Simulation summary

r2SCAN+rVV10 gives Sr2NBr (space group R-3m) a mass density of 4.63 g/cc, an energy above the convex hull of competing phases of -117 meV per atom and an E<sub>coh</sub> of 4.11 eV atom⁻¹.
GGA-PBE gives hexagonal Li<sub>3</sub>HS (space group #194) a mass density of 1.29 g/cc, an energy above the convex hull of competing phases of 55 meV per atom and an E<sub>coh</sub> of 2.96 eV atom⁻¹.
r2SCAN+rVV10 predicts that tetragonal TiFe<sub>2</sub>BeP (space group #129) (non-spin-polarized) has a mass density of 5.94 g/cc, an E<sub>coh</sub> of 4.86 eV atom⁻¹ and a total density of states (TDOS) at E<sub>F</sub> of 0.841 per eV per atom.
r²SCAN gives cubic LaRuH<sub>3</sub> (space group #221) a mass density of 7.52 g/cc, an E<sub>coh</sub> of 3.93 eV atom⁻¹ and a total density of states (TDOS) at E<sub>F</sub> of 0.321 per eV per atom.
r2SCAN+rVV10 gives monoclinic LiGaBr<sub>4</sub> (space group #14) a mass density of 3.93 g/cc, an energy above the convex hull of competing phases of -36 meV per atom and an E<sub>coh</sub> of 2.99 eV atom⁻¹.
r²SCAN gives Sr2(PO4)I (space group P21/c) a mass density of 4.13 g/cc and an E<sub>coh</sub> of 5.40 eV atom⁻¹.
Experimentally, Fe3O4 (cubic, Fd-3m) has a density of 5180 kg/m³ (293 K). r2SCAN+U gives Fe3O4 (space group C2/m) a mass density of 5.08 g/cc and an energy above the convex hull of competing phases of 19 meV per atom.
r2SCAN+rVV10 predicts that AgCu3I4 (space group P-43m) has a mass density of 6.30 g/cc, an energy above the convex hull of competing phases of 42 meV per atom and an E<sub>coh</sub> of 2.84 eV atom⁻¹.
r²SCAN predicts that In2Se2S (space group I41md) has a mass density of 4.09 g/cc, an energy above the convex hull of competing phases of 53 meV per atom and an E<sub>coh</sub> of 3.23 eV atom⁻¹.
r²SCAN gives Pd6GeSiP (space group P-6) a mass density of 9.83 g/cc, an E<sub>coh</sub> of 4.64 eV atom⁻¹ and a total density of states (TDOS) at E<sub>F</sub> of 0.18 per eV per atom.
GGA-PBE predicts that tetragonal Pb<sub>3</sub>IF<sub>5</sub> (space group #85) has a mass density of 7.46 g/cc, an energy above the convex hull of competing phases of 48 meV per atom and an E<sub>coh</sub> of 3.81 eV atom⁻¹.
r²SCAN gives NaInSn2 (space group P212121) a mass density of 5.19 g/cc, an energy above the convex hull of competing phases of 2 meV per atom and an E<sub>coh</sub> of 2.71 eV atom⁻¹.